GaAl4N2P3 (space group I-4m2), -1.6% isotropic strain within the (001) plane by DFT-r2SCAN => lowest optical phonon at the zone centre (negative if imaginary) 95.50 cm⁻¹